When Ag2AsPSe4 (No. 1) is calculated with r²SCAN+rVV10, the modulus of elasticity in shear is 9.0 GPa, the Young's modulus is 23.8 GPa, the Poisson ratio (ν) is 0.32, the ρ is 5.17 g/cm^3, the incompressibility K is 19.3 GPa and the elastic anisotropy index Aᵁ is 5.7.
When AuGa (Pnma) is calculated with r2SCAN meta-GGA, the modulus of elasticity in shear is 28 GPa and the Young's modulus is 76 GPa.
We ran r²SCAN+rVV10 on Bi3SbSe3 (No. 11) and found that its modulus of elasticity in shear is 16 GPa and its Young's modulus is 40 GPa.
When Ir2RhSc3 (No. 164) is calculated with r2SCAN meta-GGA, the modulus of elasticity in shear is 70.9 GPa, the Young's modulus is 187 GPa, the Poisson ratio (ν) is 0.32, the ρ is 10.4 g/cm^3, the incompressibility K is 170 GPa and the elastic anisotropy index Aᵁ is 0.07.
We ran r2SCAN meta-GGA on Sr2PdTeO6 (C2/m) and found that its modulus of elasticity in shear is 43.6 GPa, its Young's modulus is 117 GPa, its Poisson ratio (ν) is 0.34, its ρ is 6.07 g/cm^3, its incompressibility K is 114 GPa and its elastic anisotropy index Aᵁ is 2.6.
When BiLa8Sb5 (No. 82) is calculated with r²SCAN+rVV10, the modulus of elasticity in shear is 29.2 GPa, the Young's modulus is 74.0 GPa, the Poisson ratio (ν) is 0.27, the ρ is 7.01 g/cm^3, the incompressibility K is 53.4 GPa and the elastic anisotropy index Aᵁ is 0.30.
We ran r2SCAN meta-GGA on PtFeTi2Sb2 (No. 122) and found that its modulus of elasticity in shear is 68.5 GPa, its Young's modulus is 179 GPa, its Poisson ratio (ν) is 0.31, its ρ is 8.93 g/cm^3, its incompressibility K is 154 GPa and its elastic anisotropy index Aᵁ is 0.02.
We ran r2SCAN meta-GGA on SnLaSbO6 (No. 149) and found that its modulus of elasticity in shear is 57.9 GPa, its Young's modulus is 153 GPa, its Poisson ratio (ν) is 0.32, its ρ is 6.13 g/cm^3, its incompressibility K is 134 GPa and its elastic anisotropy index Aᵁ is 0.72.
We ran r²SCAN+rVV10 on Mg2La6ON (No. 225) and found that its modulus of elasticity in shear is 36.3 GPa, its Young's modulus is 90.5 GPa, its Poisson ratio (ν) is 0.25, its ρ is 5.61 g/cm^3, its incompressibility K is 59.6 GPa and its elastic anisotropy index Aᵁ is 0.01.
We ran r2SCAN meta-GGA on Hf3CP (Cmcm) and found that its modulus of elasticity in shear is 114 GPa and its Young's modulus is 282 GPa.
We ran r2SCAN meta-GGA on ScNaP2S6 (No. 43) and found that its modulus of elasticity in shear is 9.3 GPa, its Young's modulus is 23.7 GPa, its Poisson ratio (ν) is 0.27, its ρ is 2.11 g/cm^3, its incompressibility K is 14.3 GPa and its elastic anisotropy index Aᵁ is 2.4.
When Ba2(OH)2BrCl (P3m1) is calculated with r2SCAN meta-GGA, the modulus of elasticity in shear is 10.9 GPa, the Young's modulus is 29.3 GPa, the Poisson ratio (ν) is 0.34, the ρ is 3.84 g/cm^3, the incompressibility K is 31.4 GPa and the elastic anisotropy index Aᵁ is 1.2.
We ran r2SCAN meta-GGA on Fe2MnGe (P4/mmm) and found that its modulus of elasticity in shear is 79 GPa and its Young's modulus is 205 GPa.
When In3Zr7 (No. 12) is calculated with r2SCAN meta-GGA, the modulus of elasticity in shear is 40.8 GPa, the Young's modulus is 107 GPa, the Poisson ratio (ν) is 0.32, the ρ is 7.30 g/cm^3, the incompressibility K is 97.7 GPa and the elastic anisotropy index Aᵁ is 1.4.
When Ti2Ge (P-62m) is calculated with r2SCAN meta-GGA, the modulus of elasticity in shear is 80 GPa and the Young's modulus is 203 GPa.
We ran r2SCAN meta-GGA on FeKS2 (No. 15) and found that its modulus of elasticity in shear is 11 GPa and its Young's modulus is 29 GPa.
We ran r2SCAN meta-GGA on In2Sr4O7 (No. 14) and found that its modulus of elasticity in shear is 29 GPa and its Young's modulus is 76 GPa.
We ran r2SCAN meta-GGA on Fe2Co3Al (Cmmm) and found that its modulus of elasticity in shear is 122 GPa, its Young's modulus is 306 GPa, its Poisson ratio (ν) is 0.25, its ρ is 7.64 g/cm^3, its incompressibility K is 205 GPa and its elastic anisotropy index Aᵁ is 0.50.
We ran r2SCAN meta-GGA on MoLa2O6 (No. 68) and found that its modulus of elasticity in shear is 48 GPa and its Young's modulus is 125 GPa.
We ran r2SCAN meta-GGA on Fe2GaSi (Pm-3m) and found that its modulus of elasticity in shear is 126 GPa, its Young's modulus is 320 GPa, its Poisson ratio (ν) is 0.28, its ρ is 8.00 g/cm^3, its incompressibility K is 237 GPa and its elastic anisotropy index Aᵁ is 0.14.
We ran r2SCAN meta-GGA on Cu2Rh5Mn (No. 139) and found that its modulus of elasticity in shear is 95.5 GPa, its Young's modulus is 250 GPa, its Poisson ratio (ν) is 0.31, its ρ is 10.9 g/cm^3, its incompressibility K is 216 GPa and its elastic anisotropy index Aᵁ is 0.87.
We ran r²SCAN+rVV10 on BeCu2SiTe4 (No. 121) and found that its modulus of elasticity in shear is 32 GPa and its Young's modulus is 81 GPa.
We ran r²SCAN+rVV10 on La6AsP2Te3 (No. 12) and found that its modulus of elasticity in shear is 37.9 GPa, its Young's modulus is 95.8 GPa, its Poisson ratio (ν) is 0.26, its ρ is 6.07 g/cm^3, its incompressibility K is 67.7 GPa and its elastic anisotropy index Aᵁ is 1.6.
When Pd2SbO6 (P42/mnm) is calculated with r2SCAN meta-GGA, the modulus of elasticity in shear is 77.5 GPa, the Young's modulus is 207 GPa, the Poisson ratio (ν) is 0.34, the ρ is 7.07 g/cm^3, the incompressibility K is 206 GPa and the elastic anisotropy index Aᵁ is 2.6.